compound, symmetry, theory, result
K3TaTe3S, R3m, r2SCAN+rVV10 shifted to the HSE06 gap, ordinary index n_o at 589 nm (E ⊥ c) 2.89; real part of the refractive index for E ∥ c at 589 nm 2.40
orthorhombic perovskite barium hafnium sulfide, -, r2SCAN shifted to the HSE06 gap, index of refraction along a at a wavelength of 589 nm 3.14; real part of the refractive index for E ∥ b at 589 nm 3.17; real part of the refractive index for E ∥ c at 589 nm 3.14
C₁₀H₅F₅Fe, P2₁/m, r2SCAN+rVV10 shifted to the HSE06 gap, refractive index at 589 nm normal to the ab plane 1.68; real part of the refractive index for E ∥ b at 589 nm 1.69; index of refraction along a at a wavelength of 589 nm 1.86
AcCuCl₄, I4₁/a, r2SCAN+rVV10 shifted to the HSE06 gap, ordinary index n_o at 589 nm (E ⊥ c) 1.92; real part of the refractive index for E ∥ c at 589 nm 1.90
lithium hexafluorosilicate, P4₂/mnm, r2SCAN shifted to the HSE06 gap, ordinary index n_o at 589 nm (E ⊥ c) 1.38; real part of the refractive index for E ∥ c at 589 nm 1.39
V₂O₄(SO₄), Pnma, r2SCAN+rVV10 shifted to the HSE06 gap, index of refraction along a at a wavelength of 589 nm 2.30; real part of the refractive index for E ∥ b at 589 nm 2.21; real part of the refractive index for E ∥ c at 589 nm 2.24
Tm₃InS₆, Pnnm, r2SCAN shifted to the HSE06 gap, index of refraction along a at a wavelength of 589 nm 2.82; real part of the refractive index for E ∥ b at 589 nm 2.96; real part of the refractive index for E ∥ c at 589 nm 2.84
Na4PdU3N8, C2/m, r2SCAN shifted to the HSE06 gap, refractive index at 589 nm normal to the ab plane 2.32; real part of the refractive index for E ∥ b at 589 nm 3.45; index of refraction along a at a wavelength of 589 nm 3.66
K2U2MoO10, P21/c, r2SCAN shifted to the HSE06 gap+SOC, refractive index at 589 nm for light polarized at 7° to a 1.91; real part of the refractive index for E ∥ b at 589 nm 1.92; index of refraction at 589 nm almost perpendicular to the ab-plane 1.94
C₃₅H₃₀BrFN₄O₄, P1, r2SCAN+rVV10 shifted to the HSE06 gap, RI at 589 nm (50° from the c axis) 1.69; RI at 589 nm (41° from the c axis) 1.75; principal refractive index at 589 nm (25° from b) 1.95
KBaSeBr, P4/mmm, r2SCAN+rVV10 shifted to the HSE06 gap, ordinary index n_o at 589 nm (E ⊥ c) 2.05; real part of the refractive index for E ∥ c at 589 nm 1.92
Tl₃Ho₂PuS₆, C2/m, r2SCAN+rVV10 shifted to the HSE06 gap, refractive index at 589 nm for light polarized at 28° to a 2.57; RI at 589 nm (11° from the c axis) 2.59; real part of the refractive index for E ∥ b at 589 nm 2.59
Sr₄PtZr₃O₁₂, P1̄, r2SCAN shifted to the HSE06 gap, principal refractive index at 589 nm (30° from b) 2.11; refractive index at 589 nm for light polarized at 22° to a 2.12; RI at 589 nm (37° from the c axis) 2.12
CuNb₃O₈, P2₁/c, r2SCAN shifted to the HSE06 gap, "refractive index (589 nm, nearly ⊥ bc plane) 2.93; RI at 589 nm (7° from the c axis) 3.23; real part of the refractive index for E ∥ b at 589 nm 3.19"
ordered Cs₀.₅K₀.₅CoBr₄, P1̄, r2SCAN+U+rVV10 shifted to the HSE06 gap, refractive index at 589 nm for light polarized at 54° to a 2.29; refractive index at 589 nm for light polarized at 40° to a 2.44; RI at 589 nm (37° from the c axis) 2.45
Ca₂FeN₂, C2/m, r2SCAN shifted to the HSE06 gap, refractive index at 589 nm normal to the ab plane 3.25; index of refraction along a at a wavelength of 589 nm 3.50; real part of the refractive index for E ∥ b at 589 nm 3.54
NaCoH₂BP₂O₉, P2₁/c, r2SCAN+U shifted to the HSE06 gap, RI at 589 nm (31° from the c axis) 1.58; real part of the refractive index for E ∥ b at 589 nm 1.59; refractive index at 589 nm for light polarized at 13° to a 1.61
Cu₂Nb₈O₂₁, C2/m, r2SCAN shifted to the HSE06 gap, "real part of the refractive index for E ∥ b at 589 nm 2.66; refractive index (589 nm, nearly ⊥ bc plane) 2.81; RI at 589 nm (8° from the c axis) 3.25"
Rb₅CuCl₆, C2/m, r2SCAN+rVV10 shifted to the HSE06 gap, RI at 589 nm (52° from the c axis) 1.57; real part of the refractive index for E ∥ b at 589 nm 1.57; refractive index at 589 nm for light polarized at 35° to a 1.60
RaYAgS₃, C2/m, r2SCAN+rVV10 shifted to the HSE06 gap, n(589 nm) for E ⊥ bc 2.53; real part of the refractive index for E ∥ c at 589 nm 2.58; real part of the refractive index for E ∥ b at 589 nm 2.61
MgWTe3O12, P2, r2SCAN shifted to the HSE06 gap, "refractive index (589 nm, nearly ⊥ bc plane) 2.10; real part of the refractive index for E ∥ b at 589 nm 2.22; RI at 589 nm (4° from the c axis) 2.37"
ZnGaAlTe₂Se₂, P1, r2SCAN+rVV10 shifted to the HSE06 gap, refractive index at 589 nm for light polarized at 23° to a 2.92; principal refractive index at 589 nm (43° from b) 2.94; RI at 589 nm (34° from the c axis) 3.02
BaAg2GeSe2S2, C2, r2SCAN+rVV10 shifted to the HSE06 gap, "refractive index (589 nm, nearly ⊥ bc plane) 2.59; RI at 589 nm (10° from the c axis) 2.81; real part of the refractive index for E ∥ b at 589 nm 2.82"
C₁₃H₉N₅O₂, P1̄, r2SCAN+rVV10 shifted to the HSE06 gap, refractive index n along b* at 589 nm 1.54; refractive index at 589 nm for light polarized at 26° to a 2.05; RI at 589 nm (25° from the c axis) 2.39